Simulation summary

Within r2SCAN, the cobalt vanadium sulfide CoV3S8 in #186 is found to have a field gradient Vzz (Co) of 0.03 ×10²¹ V/m², a field gradient Vzz (V) of -1.49 ×10²¹ V/m², a field gradient's asymmetry (V) of 0.41, a quadrupole coupling size (V) of 1.87 MHz and a highest NQR line (V) of 0.394 MHz.
the magnesium hafnium oxide Mg2HfO4 in #227 was studied in r2SCAN, where its field gradient Vzz (Mg) equals -0.21 ×10²¹ V/m², its field gradient's asymmetry (Mg) equals 0.00, its quadrupole coupling size (Mg) equals 0.993 MHz, its highest NQR line (Mg) equals 0.298 MHz, its field gradient Vzz (Hf) equals 0.00 ×10²¹ V/m² and its field gradient Vzz (O) equals 0.53 ×10²¹ V/m².
the francium rubidium antimonide FrRbSb3 in #69 was studied in r2SCAN+rVV10, where its field gradient Vzz (Fr) equals 13.7 ×10²¹ V/m², its field gradient's asymmetry (Fr) equals 0.13, its field gradient Vzz (Rb) equals 1.77 ×10²¹ V/m², its field gradient's asymmetry (Rb) equals 0.78, its quadrupole coupling size (Rb) equals 5.71 MHz and its highest NQR line (Rb) equals 3.13 MHz.
Within r2SCAN+rVV10, AsSb3Se6 in #11 is found to have a field gradient Vzz (As) of -11.5 ×10²¹ V/m², a field gradient's asymmetry (As) of 0.10, a quadrupole coupling size (As) of 86.2 MHz and a highest NQR line (As) of 43.2 MHz.
Within r2SCAN, Zr2Pd3 intermetallic in #139 is found to have a field gradient Vzz (Zr) of 1.56 ×10²¹ V/m², a field gradient's asymmetry (Zr) of 0.00, a quadrupole coupling size (Zr) of 6.66 MHz and a highest NQR line (Zr) of 2.00 MHz.
Sr8Mg2In in Imm2 was studied in r2SCAN, where its field gradient Vzz (Mg) equals -0.48 ×10²¹ V/m², its field gradient's asymmetry (Mg) equals 0.29, its quadrupole coupling size (Mg) equals 2.30 MHz, its highest NQR line (Mg) equals 0.680 MHz, its field gradient Vzz (In) equals -6.62 ×10²¹ V/m² and its field gradient's asymmetry (In) equals 0.12.
Ba2Sr2Bi2O in I4/mmm was studied in r2SCAN+rVV10, where its field gradient Vzz (Ba) equals -0.098 ×10²¹ V/m², its field gradient's asymmetry (Ba) equals 0.00, its quadrupole coupling size (Ba) equals 0.559 MHz, its highest NQR line (Ba) equals 0.279 MHz, its field gradient Vzz (Sr) equals -9.24 ×10²¹ V/m² and its field gradient's asymmetry (Sr) equals 0.12.
Within r2SCAN, MnRhP in Pnma is found to have a field gradient Vzz (P) of 1.70 ×10²¹ V/m² and a field gradient's asymmetry (P) of 0.66.
the yttrium ruthenium germanide Y3Ru2Ge3 in #63 was studied in r2SCAN, where its field gradient Vzz (Ru) equals -5.65 ×10²¹ V/m², its field gradient's asymmetry (Ru) equals 0.59, its quadrupole coupling size (Ru) equals 62.8 MHz and its highest NQR line (Ru) equals 17.8 MHz.
Sr3GaSb in C2/m was studied in r2SCAN+rVV10, where its field gradient Vzz (Ga) equals -2.71 ×10²¹ V/m², its field gradient's asymmetry (Ga) equals 0.22, its quadrupole coupling size (Ga) equals 11.2 MHz, its highest NQR line (Ga) equals 5.66 MHz, its field gradient Vzz (Sb) equals 6.98 ×10²¹ V/m² and its field gradient's asymmetry (Sb) equals 0.39.
As2GdNaO7 in #5 was studied in r2SCAN, where its field gradient Vzz (Na) equals 1.41 ×10²¹ V/m², its field gradient's asymmetry (Na) equals 0.39, its quadrupole coupling size (Na) equals 3.55 MHz, its highest NQR line (Na) equals 1.82 MHz, its field gradient Vzz (Gd) equals 6.09 ×10²¹ V/m² and its field gradient's asymmetry (Gd) equals 0.27.
Within r2SCAN, the calcium palladium gold germanide CaPdAuGe in #129 is found to have a field gradient Vzz (Ca) of -0.71 ×10²¹ V/m², a field gradient's asymmetry (Ca) of 0.00, a quadrupole coupling size (Ca) of 0.703 MHz, a highest NQR line (Ca) of 0.151 MHz, a field gradient Vzz (Pd) of 1.13 ×10²¹ V/m² and a field gradient's asymmetry (Pd) of 0.00.
the rubidium lead cobalt chloride RbPbCoCl5 in #15 was studied in r2SCAN+U+rVV10, where its field gradient Vzz (Rb) equals 4.40 ×10²¹ V/m², its field gradient's asymmetry (Rb) equals 0.54, its quadrupole coupling size (Rb) equals 14.2 MHz, its highest NQR line (Rb) equals 7.44 MHz, its field gradient Vzz (Pb) equals -22.1 ×10²¹ V/m² and its field gradient's asymmetry (Pb) equals 0.21.
Sr3ZnIrO6 in C2/c was studied in r2SCAN, where its field gradient Vzz (Zn) equals -6.59 ×10²¹ V/m², its field gradient's asymmetry (Zn) equals 0.67, its quadrupole coupling size (Zn) equals 19.4 MHz and its highest NQR line (Zn) equals 5.43 MHz.
Within r2SCAN+rVV10, the potassium bismuth uranium sulfide K3Bi3US8 in #166 is found to have a field gradient Vzz (K) of -1.50 ×10²¹ V/m², a field gradient's asymmetry (K) of 0.21, a quadrupole coupling size (K) of 2.19 MHz, a highest NQR line (K) of 1.10 MHz, a field gradient Vzz (Bi) of 6.22 ×10²¹ V/m² and a field gradient's asymmetry (Bi) of 0.93.
Y3PdCu2 in Cmmm was studied in r2SCAN, where its field gradient Vzz (Pd) equals -1.75 ×10²¹ V/m², its field gradient's asymmetry (Pd) equals 0.99, its quadrupole coupling size (Pd) equals 27.9 MHz, its highest NQR line (Pd) equals 7.41 MHz, its field gradient Vzz (Cu) equals -0.53 ×10²¹ V/m² and its field gradient's asymmetry (Cu) equals 0.51.
Within r2SCAN, ThMgHg intermetallic in #189 is found to have a field gradient Vzz (Th) of 26.7 ×10²¹ V/m², a quadrupole coupling size (Th) of 2006 MHz, a highest NQR line (Th) of 590 MHz, a field gradient Vzz (Mg) of -0.39 ×10²¹ V/m² and a field gradient's asymmetry (Mg) of 0.65.
MgSn(BO3)2 in R-3 was studied in r2SCAN, where its field gradient Vzz (Mg) equals -0.62 ×10²¹ V/m², its field gradient's asymmetry (Mg) equals 0.00, its quadrupole coupling size (Mg) equals 2.99 MHz, its highest NQR line (Mg) equals 0.898 MHz, its field gradient Vzz (Sn) equals -2.57 ×10²¹ V/m² and its field gradient's asymmetry (Sn) equals 0.00.
Within r2SCAN+rVV10, BaBSe3 in C2/m is found to have a field gradient Vzz (Ba) of -7.19 ×10²¹ V/m², a field gradient's asymmetry (Ba) of 0.48, a quadrupole coupling size (Ba) of 41.1 MHz, a highest NQR line (Ba) of 21.3 MHz, a field gradient Vzz (B) of 2.11 ×10²¹ V/m² and a field gradient's asymmetry (B) of 0.51.
the niobium tin antimonide Nb6SnSb in #38 was studied in r2SCAN, where its field gradient Vzz (Sn) equals 1.65 ×10²¹ V/m², its field gradient's asymmetry (Sn) equals 0.72, its field gradient Vzz (Sb) equals 3.94 ×10²¹ V/m², its field gradient's asymmetry (Sb) equals 0.25, its quadrupole coupling size (Sb) equals 51.7 MHz and its highest NQR line (Sb) equals 15.3 MHz.
Sr2Sn(Se4)(OH)6·6H2O in #2 was studied in r2SCAN+rVV10, where its field gradient Vzz (Sr) equals 3.12 ×10²¹ V/m², its field gradient's asymmetry (Sr) equals 0.79, its quadrupole coupling size (Sr) equals 23.0 MHz, its highest NQR line (Sr) equals 3.64 MHz, its field gradient Vzz (Sn) equals -3.19 ×10²¹ V/m² and its field gradient's asymmetry (Sn) equals 0.75.
Tl2ZrI4Br2 in C2/m was studied in r2SCAN+rVV10, where its field gradient Vzz (I) equals 13.7 ×10²¹ V/m², its field gradient's asymmetry (I) equals 0.81, its quadrupole coupling size (I) equals 228 MHz, its highest NQR line (I) equals 62.3 MHz, its field gradient Vzz (Br) equals 8.73 ×10²¹ V/m² and its field gradient's asymmetry (Br) equals 0.12.
Cr3O13P3Sr in #11 was studied in r2SCAN+U, where its field gradient Vzz (Sr) equals 4.82 ×10²¹ V/m², its field gradient's asymmetry (Sr) equals 0.93, its quadrupole coupling size (Sr) equals 35.6 MHz and its highest NQR line (Sr) equals 5.49 MHz.
Within r2SCAN, ScMgIr4 intermetallic in #216 is found to have a field gradient Vzz (Sc) of 0.00 ×10²¹ V/m² and a field gradient Vzz (Mg) of 0.00 ×10²¹ V/m².
Within r2SCAN+rVV10, ordered HgSn0.5Ge0.5As2 in #82 is found to have a field gradient Vzz (Sn) of -0.52 ×10²¹ V/m², a field gradient's asymmetry (Sn) of 0.00 and a field gradient's asymmetry (Ge) of 0.00.
Within r2SCAN+rVV10, C2H12F6N2Si in #58 is found to have a field gradient Vzz (N) of 2.03 ×10²¹ V/m², a field gradient's asymmetry (N) of 0.09, a quadrupole coupling size (N) of 1.00 MHz, a highest NQR line (N) of 0.774 MHz, a field gradient Vzz (Si) of 0.142 ×10²¹ V/m² and a field gradient's asymmetry (Si) of 0.18.
BaRhZn2 intermetallic in #160 was studied in r2SCAN, where its field gradient Vzz (Ba) equals -14.9 ×10²¹ V/m², its field gradient's asymmetry (Ba) equals 0.00, its quadrupole coupling size (Ba) equals 85.2 MHz, its highest NQR line (Ba) equals 42.6 MHz, its field gradient Vzz (Rh) equals 6.47 ×10²¹ V/m² and its field gradient's asymmetry (Rh) equals 0.00.
Ba2Au3Al5 intermetallic in #72 was studied in r2SCAN, where its field gradient Vzz (Ba) equals 5.10 ×10²¹ V/m², its field gradient's asymmetry (Ba) equals 0.10, its quadrupole coupling size (Ba) equals 29.1 MHz and its highest NQR line (Ba) equals 14.6 MHz.
Within r2SCAN, CoPt4Be in P4/mmm is found to have a field gradient Vzz (Co) of -6.39 ×10²¹ V/m², a field gradient's asymmetry (Co) of 0.00, a quadrupole coupling size (Co) of 64.9 MHz, a highest NQR line (Co) of 13.9 MHz, a field gradient Vzz (Be) of -0.08 ×10²¹ V/m² and a field gradient's asymmetry (Be) of 0.00.
ZnAl6 intermetallic in #63 was studied in r2SCAN, where its field gradient Vzz (Zn) equals 2.80 ×10²¹ V/m², its field gradient's asymmetry (Zn) equals 0.93, its quadrupole coupling size (Zn) equals 8.25 MHz and its highest NQR line (Zn) equals 2.21 MHz.
the titanium gold hydride Ti3AuH3 in #223 was studied in r2SCAN, where its field gradient Vzz (Ti) equals -4.79 ×10²¹ V/m², its field gradient's asymmetry (Ti) equals 0.00, its quadrupole coupling size (Ti) equals 28.6 MHz, its highest NQR line (Ti) equals 6.13 MHz, its field gradient Vzz (Au) equals 0.00 ×10²¹ V/m² and its field gradient Vzz (H) equals 0.33 ×10²¹ V/m².
Cs3AsBr6 in P21/c was studied in r2SCAN+rVV10, where its field gradient Vzz (As) equals 0.85 ×10²¹ V/m², its field gradient's asymmetry (As) equals 0.85, its quadrupole coupling size (As) equals 6.36 MHz and its highest NQR line (As) equals 3.55 MHz.